Computed values

tetragonal Zr$_{2}$PdIrCu$_{2}$In$_{2}$ (P$\bar{4}$m2); DFT-r2SCAN; unit cell volume: 136.3 Å³; number of formula units Z: 1; volume per atom: 17.04 Å³
tetragonal Ag$_{2}$MgGeS$_{4}$ (I$\bar{4}$); DFT-r2SCAN; unit cell volume (Z = 2): 357.9 Å³
Rb2HgSnTe4 (I-42m); DFT (LDA); unit cell volume (Z = 2): 529.9 Å³
HfTiSnS6 (Cm); rev-vdW-DF2; unit cell volume: 388.0 Å³; number of atoms in the cell: 18
tetragonal Pb$_{2}$CGe (P$\bar{4}$m2); DFT-r2SCAN; unit cell volume (Z = 2): 199.2 Å³
alpha-BeO; DFT-PBEsol; unit cell volume (4 atoms): 27.56 Å³
hexagonal SrPdGa (P$\bar{6}$m2); SevenNet-l3i5 (machine-learned potential); unit cell volume: 76.14 Å³; number of atoms in the cell: 3
orthorhombic Li$_{2}$MnSiO$_{4}$ (Cmc2$_{1}$); DFT-PBE; unit cell volume (32 atoms): 347.2 Å³
SrZnYTaO6 (F-43m); DFT-PBEsol; unit cell volume: 494.3 Å³; number of formula units Z: 4; volume per atom: 12.36 Å³
orthorhombic PbSnMgSe$_{3}$ (Imm2); DFT-r2SCAN; unit cell volume (Z = 2): 312.5 Å³
monoclinic Rb$_{2}$Hg$_{3}$I$_{8}$ (Cm); r²SCAN+rVV10; unit cell volume (26 atoms): 1123 Å³
Sc2TiNbGe2 (P-4m2); DFT-r2SCAN; unit cell volume (6 atoms): 112.5 Å³